Computed values

palladium platinum fluoride (PdPtF6) (R-3) by r2SCAN0 → cell volume (hexagonal axes, 24 atoms) 313.9 Å³
yttrium tantalum carbide (YTaC2) (R-3m) by DFT (r2SCAN) → unit cell volume (hexagonal axes) 157.9 Å³, number of atoms in the cell 12
TaMo2SiC4 (P3m1) by DFT (PBEsol) → unit cell volume 96.60 Å³, number of atoms in the cell 8
praseodymium ytterbium sulfide (PrYbS3) (Cmcm) by DFT (r2SCAN) → unit cell volume 471.8 Å³, number of formula units Z 4
rubidium lanthanum yttrium oxide (Rb2LaYO4) (P2/m) by DFT (PBEsol) → unit cell volume (Z = 1) 144.0 Å³
rubidium silver hafnium telluride (RbAgHfTe3) (P21/m) by r2SCANh → volume of the unit cell 395.2 Å³, number of formula units Z 2
potassium gold sulfide (KAuS) (Cmcm) by DFT (r2SCAN) → volume of the unit cell (12 atoms) 331.0 Å³
Ba2Ca2Zn2AsPBi2 (Cm) by SOGGA → volume of the unit cell 562.6 Å³, number of formula units Z 2
zinc-blende HgSe (F-43m) by r2SCAN+rVV10 → unit-cell volume 232.2 Å³, number of formula units Z 4, volume per atom 29.03 Å³
MoO3 (P63/m) by r2SCAN+U+rVV10 → unit cell volume 359.3 Å³, number of formula units Z 6
copper hafnium nitride (CuHfN2) (I41/amd) by DFT (r2SCAN) → unit-cell volume (16 atoms) 181.3 Å³
CoAuS2 (P2/c) by DFT (r2SCAN) → volume of the conventional unit cell 132.8 Å³, number of formula units Z 2
EuZn15Ge16As24P8 (P1) by DFT (r2SCAN) → unit cell volume (64 atoms) 1419 Å³, volume per atom 22.17 Å³
intermetallic Sc3CdGa2 (P4/mmm) by r2SCAN+D3(BJ) → unit cell volume 115.5 Å³, number of formula units Z 1, volume per atom 19.24 Å³
zirconium iridium silicide (ZrIr2Si) (Cmcm) by r2SCAN+SOC → unit cell volume 248.1 Å³, number of atoms in the cell 16
intermetallic Zr2MnPt9 (P4/mmm) by DFT (r2SCAN) → unit cell volume (Z = 1) 190.2 Å³
GaAlSe3 (Cm) by SevenNet-0+D3(BJ) (machine-learned potential) → unit cell volume 443.1 Å³, number of formula units Z 4, volume per atom 22.15 Å³
hafnium antimonide (HfSb) (P63/mmc) by DFT (PBEsol) → cell volume V (8 atoms) 188.6 Å³, volume per atom 23.58 Å³
BaTe2O6 (Cmcm) by DFT (PBE) → unit cell volume (Z = 4) 554.4 Å³
intermetallic BaAgAl2 (C2/m) by DFT (r2SCAN) → cell volume V 216.6 Å³, number of atoms in the cell 8
intermetallic PdAu2Cd (P4/mmm) by DFT (r2SCAN) → conventional cell volume (Z = 1) 68.64 Å³
potassium gallium tin selenide (KGaSnSe4) (I222) by SCAN → cell volume (14 atoms) 439.0 Å³
TiCu (Pmma) by SevenNet-0 (machine-learned potential) (remark: doubtful: it relaxed to a cell whose proportions differ from the given one's by over 8%) → conventional cell volume (4 atoms) 58.13 Å³
sodium carbide (NaC6) (P2/m) by DFT (r2SCAN) → unit-cell volume 148.8 Å³, number of formula units Z 2, volume per atom 10.63 Å³
hafnium niobium phosphide (HfNb2P) (I-4) by DFT (r2SCAN) → cell volume V (32 atoms) 551.7 Å³
tin silicide (SnSi) (I-4m2) by MACE-MPA-0 (machine-learned potential) → unit cell volume 86.80 Å³, number of atoms in the cell 4
gallium indium nitride (Ga2InN3) (P-3m1) by DFT (r2SCAN) → cell volume V 62.66 Å³, number of atoms in the cell 6
Co9Si4B2 (I-42m) by DFT (r2SCAN) → unit-cell volume 298.5 Å³, number of atoms in the cell 30
intermetallic LaZnCd (P63/mmc) by PET-OMat-S (machine-learned potential) → unit cell volume (Z = 2) 153.0 Å³, volume per atom 25.51 Å³
thallium tin sulfide (Tl4SnS3) (Cc) by r2SCAN+rVV10 → unit cell volume 1775 Å³, number of formula units Z 8
intermetallic Nb2WMo (Fm-3m) by hybrid DFT (HSE06) → cell volume V 264.5 Å³, number of formula units Z 4
strontium vanadium silicide (SrV3Si2) (C2/m) by DFT (r2SCAN) → cell volume V (120 atoms) 2417 Å³, volume per atom 20.14 Å³